With r2SCAN+rVV10, we obtain for AgLa5Te8 [I-4, no. 82] a m_h (∥ ab) of 0.94 m_e and a m_h* along c of 4.3 m_e. With r2SCAN+rVV10, we obtain for C22H16Cd3N30S6 [P-1, no. 2] a hole effective mass at 4° from the a axis of 13 m_e and a hole effective mass at 12° from the normal to the ac plane of 29 m_e. Calculations on KMgFeP2O8 [P21/c, no. 14] with r2SCAN+U yield a m*_h,b of 7.8 m_e and a m* of holes at 2° from the c-axis of 17 m_e. With r2SCAN, we obtain for CuBiSr2O6 [C2/m, no. 12] a m*_h,b of 0.99 m_e, a m* of holes at 7° from the normal to (001) of 1.9 m_e and a hole effective mass at 7° from the a axis of 4.2 m_e. With r2SCAN+rVV10, we obtain for C5H13N3O4S [P-1, no. 2] a hole effective mass at 4° from the a axis of 2.9 m_e and a hole effective mass at 13° from the normal to the ac plane of 24 m_e. With r2SCAN+rVV10, we obtain for CuSbF5 [C2/c, no. 15] an effective hole mass 2° away from the [101] direction of 4.8 m_e, a m*_h,b of 8.3 m_e and a hole effective mass along [10−1] of 9.7 m_e. Calculations on DySm3Li4Te8 [R-3m, no. 166] with r2SCAN+rVV10 yield a m_h (∥ ab) of 1.4 m_e and a m_h* along c of 0.25 m_e. With r2SCAN, we obtain for Tb2NdLi3Se6 [C2/m, no. 12] an effective hole mass along the ab-plane normal of 0.34 m_e, a m*_h,b of 1.9 m_e and a hole effective mass along the a axis of 1.9 m_e. Calculations on LiBe2AsH2 [P21/m] with r2SCAN yield a m* of holes at 13° from the c-axis of 0.47 m_e, a hole effective mass at 13 degrees from the direction perpendicular to the bc plane of 1.5 m_e and a m*_h,b of 2.9 m_e. With r2SCAN, we obtain for RbK3(NO3)4 [R32] a m_h (∥ ab) of 25 m_e. Calculations on Sn2SiS4 [P21/c] with r2SCAN+rVV10 yield a m* of holes at 20° from the c-axis of 1.1 m_e, a hole effective mass at 20 degrees from the direction perpendicular to the bc plane of 2.9 m_e and a m*_h,b of 3.7 m_e. Calculations on InScPbCl6 [P312, no. 149] with r2SCAN+rVV10 yield a m_h (∥ ab) of 1.5 m_e and a m_h* along c of 6.2 m_e. Calculations on Sc2BiTl3Se6 [C2/m, no. 12] with r2SCAN+rVV10 yield an effective hole mass along the ab-plane normal of 0.18 m_e, a m*_h,b of 0.47 m_e and a hole effective mass along the a axis of 0.48 m_e. Calculations on ordered Na1.5Li0.5Te [P-4m2, no. 115] with r2SCAN+rVV10 yield a m_h (∥ ab) of 1.5 m_e and a m_h* along c of 1.6 m_e. Calculations on Bi2S3 (bismuth trisulfide) [C2/m, no. 12] with r2SCAN+rVV10 yield a m* of holes at 14° from the normal to (001) of 0.41 m_e, a m*_h,b of 1.2 m_e and a hole effective mass at 14° from the a axis of 4.2 m_e. Calculations on CuFeS2 (copper iron sulfide) [I-42d, no. 122] with r2SCAN yield a m_h (∥ ab) of 0.82 m_e and a m_h* along c of 2.4 m_e. With r2SCAN, we obtain for CaCu2S2 [P-3m1] a m_h (∥ ab) of 0.69 m_e and a m_h* along c of 1.4 m_e. Calculations on NpP2O6F2 [C2/m, no. 12] with r2SCAN+rVV10 yield a m*_h,b of 1.8 m_e and a hole effective mass along the a axis of 2.2 m_e. With r2SCAN+U, we obtain for Ti2CaO4 [Pmmn, no. 59] a hole effective mass along the a axis of 2.4 m_e and a m*_h,b of 23 m_e. With r2SCAN+rVV10, we obtain for C5H6O6U [P21/c, no. 14] a m*_h,b of 9.6 m_e and an effective hole mass 11° away from the [101] direction of 28 m_e. With r2SCAN+rVV10, we obtain for K3Er2SbTe6 [C2/m] a hole effective mass at 2° from the a axis of 0.78 m_e, a m*_h,b of 0.85 m_e and a m* of holes at 2° from the normal to (001) of 12 m_e. With r2SCAN+rVV10, we obtain for C15H10O3 [Cc, no. 9] a hole effective mass along the a axis of 2.8 m_e and an effective hole mass along the ab-plane normal of 7.5 m_e. With r2SCAN+rVV10, we obtain for C32H30N6O6V2 [P-1, no. 2] a hole effective mass along the a axis of 12 m_e. With r2SCAN, we obtain for LiP2 [P21/c, no. 14] a m*_h,b of 0.61 m_e, a m* of holes at 6° from the normal to (001) of 0.79 m_e and a hole effective mass at 6° from the a axis of 2.5 m_e. Calculations on LiFeS2O8 [P21, no. 4] with r2SCAN+U yield a m*_h,b of 3.1 m_e, a hole effective mass at 2° from the a axis of 3.2 m_e and a m* of holes at 2° from the normal to (001) of 9.1 m_e. With r2SCAN, we obtain for BiCo2Ti2Sb [Pm, no. 6] a m*_h,b of 0.91 m_e, a hole effective mass at 11 degrees from the direction perpendicular to the bc plane of 1.2 m_e and a m* of holes at 11° from the c-axis of 1.6 m_e. Calculations on SrTl2F8 [C2/m, no. 12] with r2SCAN yield an effective hole mass 11° away from the [10−1] direction of 4.5 m_e, a m*_h,b of 24 m_e and an effective hole mass 16° away from the [101] direction of 28 m_e. Calculations on C14H16N2O5S [P-1] with r2SCAN+rVV10 yield a hole effective mass along the a axis of 0.68 m_e. Calculations on K2CdBr4 [P21] with r2SCAN+rVV10 yield a m*_h,b of 0.54 m_e, a hole effective mass along the a axis of 18 m_e and an effective hole mass along the ab-plane normal of 38 m_e. Calculations on CaHfAs2O8 [C2/m, no. 12] with r2SCAN yield a m*_h,b of 1.4 m_e and a m* of holes at 5° from the c-axis of 16 m_e. With r2SCAN+rVV10, we obtain for C14H15ClN2O2S [P-1, no. 2] a hole effective mass at 9° from the a axis of 7.7 m_e, a hole effective mass at 16° from the normal to the ac plane of 15 m_e and a m* of holes at 19° from the c-axis of 33 m_e. With r2SCAN, we obtain for Y3O3Te [R-3, no. 148] a m_h (∥ ab) of 1.8 m_e and a m_h* along c of 11 m_e.